Q: What does r²SCAN+rVV10 give for GeIrSe (space group P21/c)?
A: The density is 10.61 g/cm³, the energy above competing phases is -48 meV/atom and the cohesive energy is 5.29 eV/atom.

Q: What does r²SCAN give for ScNi2Al3 (space group P6/mmm)?
A: The mean Bader basin volume (Sc) is 11.7 Å³, the mean Bader basin volume (Ni) is 24.2 Å³ and the mean Bader basin volume (Al) is 9.5 Å³.

Task: estimate the r²SCAN+rVV10 result for Bi₄Pd (space group P4/nbm, No. 125).
Answer: plasma frequency 5.30 eV, rms Fermi velocity 8.41 ×10⁵ m/s, resistivity times mean free path 15.8 ×10⁻¹⁶ Ω m², lowest plasma frequency 5.18 eV, highest plasma frequency 5.55 eV and resistivity times mean free path along best axis 14.6 ×10⁻¹⁶ Ω m²

Task: estimate the r²SCAN+rVV10 and HSE06 result for Cs2MnSe2 (space group Ibam).
Answer: strongest infrared line 199 cm-1, strongest infrared line's intensity 216 km/mol, total infrared intensity 521 km/mol and highest polar longitudinal frequency 234 cm-1

Task: estimate the PBEsol result for Cd₃S₂Te₂Zn (space group R3m, No. 160) ((0001) biaxial strain, ε = -0.5%).
Answer: energy relative to the unstrained cell 0.400 meV/atom and mean in-plane stress, positive in tension -0.460 GPa

Task: estimate the r²SCAN result for Cu₄Si₃Sr₂Zn (space group P4̄m2, No. 115).
Answer: calculated band gap 0.00 eV

Q: What does r²SCAN give for BaP₁₀Si₇ (space group P1, No. 1) (remark: signs depend on the cell's orientation)?
A: The piezoelectric stress coefficient (e11) is 0.10 C/m², the piezoelectric stress coefficient (e12) is 0.10 C/m², the piezoelectric stress coefficient (e13) is -0.11 C/m², the piezoelectric stress coefficient (e14) is -0.04 C/m², the piezoelectric stress coefficient (e15) is 0.14 C/m² and the piezoelectric stress coefficient (e16) is -0.01 C/m².

Task: estimate the r²SCAN result for Ga₂La₄O (space group I4/mmm, No. 139) (remark: metallic, and in good metals electrons carry most of the heat).
Answer: bulk over shear modulus 2.37, longitudinal sound speed 3.91 km/s, transverse sound speed 2.03 km/s, mean sound speed 2.28 km/s, Debye temperature 224 K and minimum lattice thermal conductivity 0.48 W/(m K)

Q: What does r²SCAN give for CoSb₂Y (space group P4/nmm, No. 129)?
A: The volume is 22.3 Å³/atom.

Task: estimate the BEEF-vdW result for AlO₆RuSr₂ (space group Fm3̄m, No. 225) ((001) biaxial strain, ε = +2%) (remark: not the ground state).
Answer: density of states within about 0.2 eV of the Fermi level 0.126 states/eV per atom, spin polarisation near the Fermi level 26.74 %, largest spin moment on one atom 1.867 μB, energy relative to the unstrained cell 7.573 meV/atom and mean in-plane stress, positive in tension 5.194 GPa

Q: What does HSE06 + SOC give for electrons in Cu2CdSiTe2S2 (space group C2)?
A: The Seebeck coefficient at 300 K (doping 1e+18 per cm³) is -270 μV/K, the Seebeck coefficient at 300 K (doping 1e+19 per cm³) is -104 μV/K and the Seebeck coefficient at 300 K (doping 1e+20 per cm³) is -58 μV/K.

Task: estimate the r²SCAN+U result for MgFeInO4 (space group Imma).
Answer: rms displacement along one axis at 298 K (Mg) 0.074 Å, rms displacement along one axis at 298 K (Fe) 0.063 Å, rms displacement along one axis at 298 K (In) 0.063 Å and rms displacement along one axis at 298 K (O) 0.073 Å